DFT results

With r²SCAN+U, we obtain for scheelite-type strontium chromate a volume of the conventional unit cell of 331.9 Å³ and a number of formula units Z of 4. Calculations on Na4CuMn5O10 [C2/m] with r2SCAN yield a unit cell volume (40 atoms) of 434.4 Å³.